Within DFT (PBEsol), GaPtIrLi [F-43m] is found to have a unit cell volume (16 atoms) of 207.0 Å³ and a volume per atom of 12.94 Å³.